We ran DFT-r2SCAN on orthorhombic AlCa₂ (No. 62) and found that its 3d-projected local density of states at the Fermi level per eV per calcium atom is 0.48 and its 3p-projected local density of states at the Fermi level per eV per aluminum atom is 1.10.
We ran DFT (LDA) on MnPd2O6 (P-31m) and found that its maximum local spin moment is 2.622 Bohr magnetons and its hole effective mass (harmonic mean over directions) is 3.678 m_0.
We ran DFT-r2SCAN on Lu5Ru2O12 (C2/m) and found that its elastic stiffness C44 is 66.4 GPa, its elastic stiffness C55 is 85.5 GPa, its elastic stiffness C66 is 65.9 GPa, its elastic stiffness C15 is 7.3 GPa, its elastic stiffness C25 is 1.4 GPa and its elastic stiffness C35 is -12.6 GPa.
We ran r²SCAN+rVV10 on monoclinic RhSeBr (No. 12) and found that its E_hull is 0.0 meV/atom, its cohesive energy is 3.90 eV atom⁻¹ and its volumetric mass density is 6.43 g/cc.
We ran DFT-r2SCAN on monoclinic Au₄Sr₈Ba (No. 12) and found that its avg. Bader vol. (Ba) is 65.2 Å^3, its avg. Bader vol. (Sr) is 33.8 Å^3 and its avg. Bader vol. (Au) is 59.4 Å^3.
We ran r²SCAN+rVV10 on tetragonal YSr₄S₅ (No. 87) and found that its absorption cross section per particle volume (C_abs/V) for a small sphere immersed in water, 400 to 700 nm is 1.1 μm²/μm³ and its absorption cross section per particle volume (C_abs/V) for a small sphere immersed in water, 700 to 1350 nm is 24 μm²/μm³.
When RbCuHfSe2S (Cmcm) is calculated with DFT-HSE06, the computed Eg is 1.36 eV.
We ran DFT-r2SCAN on rhombohedral In₂Ni₃S₂ (No. 166) and found that its 3d-projected local density of states at the Fermi level per eV per nickel atom is 0.56, its 5s-projected local density of states at the Fermi level per eV per indium atom is 0.17, its 5p-projected local density of states at the Fermi level per eV per indium atom is 0.12 and its 3p-projected local density of states at the Fermi level per eV per sulfur atom is 0.28.
When orthorhombic Bi₂Pd₃P (No. 63) is calculated with DFT-r2SCAN, the 450 nm reflectance is 59 %, the 550 nm reflectance is 63 %, the 633 nm reflectance is 60 % and the 650 nm reflectance is 60 %.
When orthorhombic Ni₃Ta₂S₈ (No. 55) (at T = 300 K) is calculated with DFT-r2SCAN, the phonon frequency below which 50% of the heat is carried for a grain size of 100 nm is 84 cm-1 and the phonon frequency below which 90% of the heat is carried for a grain size of 100 nm is 166 cm-1.
When edgarbaileyite (Hg₆Si₂O₇) is calculated with DFT-r2SCAN (remark: without LO-TO splitting), the highest Γ-point phonon frequency is 1120 cm-1.
When orthorhombic In₃Ag₂Ca (No. 71) is calculated with DFT-r2SCAN, the L* value is 89, the a* is 0.00, the b* value is 3 and the CIELAB chroma C* is 3.
We ran DFT-PBEsol on InCrFBrCl (Pmm2) (2 + 2 superlattice) and found that its average volume per atom is 21.2 A^3/atom.
When trigonal Ti₁₀Si₇ (No. 162) is calculated with DFT-r2SCAN, the 3d-projected local density of states at the Fermi level per eV per titanium atom is 0.69 and the 3p-projected local density of states at the Fermi level per eV per silicon atom is 0.069.
We ran DFT-r2SCAN on orthorhombic Pd₃NiSb₂ (No. 72) and found that its 3d-projected local density of states at the Fermi level per eV per nickel atom is 0.91, its 4d-projected local density of states at the Fermi level per eV per palladium atom is 0.40, its 5s-projected local density of states at the Fermi level per eV per antimony atom is 0.081 and its 5p-projected local density of states at the Fermi level per eV per antimony atom is 0.66.
When a Zn vacancy (V_Zn) in orthorhombic ZnBa₂Sb₂ (No. 72) (defect formation energy minimized over growth conditions) is calculated with r²SCAN+rVV10 with HSE06 band edges, the E_form (EF at midgap) is 0.30 eV.